GaSiS (R-3m, rhombohedral) | DFT-HSE06 | ΔH_f: -0.48 eV/atom
LiBeScN2 (P3m1, trigonal) | DFT-r2SCAN | ΔH_f: -1.31 eV/atom
Tl2NiMnO6 (P21/c, monoclinic) | DFT-HSE06 | ΔH_f: -1.06 eV/atom
Ca2MnSbO6 (P21/m) | DFT-r2SCAN | ΔH_f: -2.48 eV/atom
Co2(PO4)Cl (C2/c, monoclinic) | r²SCAN+U | ΔH_f: -1.86 eV/atom
CsLi(N3)2 (P21/c, monoclinic) | r²SCAN+rVV10 | ΔH_f: -0.23 eV/atom
BaGa2O4 (P21, monoclinic) | DFT-r2SCAN | ΔH_f: -2.45 eV/atom
TaAs2 (I4/mmm, tetragonal) | DFT-PBE | ΔH_f: -0.24 eV/atom